Simulation summary

* VMnIrGa (space group I4̄m2, No. 119): r2SCAN incompressibility 171 GPa
* CdIn2O4 (space group R3m): PBEsol incompressibility 141 GPa
* Co₈TeO₁₀ (space group I4̄m2, No. 119): r2SCAN+U+rVV10 incompressibility 67 GPa
* NbCoNiPt (space group Pmmm, No. 47): r2SCAN incompressibility 224 GPa
* Al2CrS4 (space group P-1): r2SCAN incompressibility 71 GPa
* V2AgN (space group P63/mmc): r2SCAN incompressibility 156 GPa
* HfAuAl (space group P6₃/mmc, No. 194): PET-OMat-S (machine-learned potential) incompressibility 122 GPa
* TcFe₁₂ (space group R3̄, No. 148): r2SCAN incompressibility 165 GPa
* Ta₃Mo₃N₄ (space group P4mm, No. 99): r2SCAN incompressibility 331 GPa
* cubic perovskite CsMgCl₃ (space group Pm3̄m, No. 221): BLYP incompressibility 28 GPa
* La₅Zn₄Al (space group P4/mmm, No. 123): PET-OMat-S (machine-learned potential) incompressibility 45 GPa
* Ge₃As₂P (space group C2/m, No. 12): r2SCAN+rVV10 incompressibility 33 GPa
* Mg3TeO6 (space group R-3): r2SCAN incompressibility 137 GPa
* WGe₂ (space group I4/mmm, No. 139): r2SCAN incompressibility 191 GPa
* BaMgZn2Al2 (space group P-3m1): r2SCAN incompressibility 50 GPa
* CuS2O6F2 (space group P-1): r2SCAN+rVV10 incompressibility 24 GPa
* ScMg₃ (space group Fm3̄m, No. 225): r2SCAN incompressibility 46 GPa
* Rh₆Zn₅B (space group Immm, No. 71): PBEsol incompressibility 211 GPa
* Bi₂NiMnO₆ (space group R3, No. 146): r2SCAN+U incompressibility 128 GPa
* Y₂Ni₃Si₅ (space group Ibam, No. 72): r2SCAN incompressibility 143 GPa
* Y₃AsSe₂ (space group P3̄m1, No. 164): r2SCAN incompressibility 82 GPa
* Bi₂AsS₂ (space group C2/m, No. 12): r2SCAN+rVV10 incompressibility 38 GPa
* Sc₂In (space group P6₃/mmc, No. 194): r2SCAN incompressibility 71 GPa
* YVO4 (space group Cmcm): r2SCAN incompressibility 72 GPa [observed: YVO4 (I41/amd): bulk modulus 138 GPa]